monoclinic W2As3 in No. 11
functional: DFT (r2SCAN)
spectral reflectance R(λ) at 450 nm: 45 %
spectral reflectance R(λ) at 550 nm: 45 %
spectral reflectance R(λ) at 633 nm: 46 %
spectral reflectance R(λ) at 650 nm: 46 %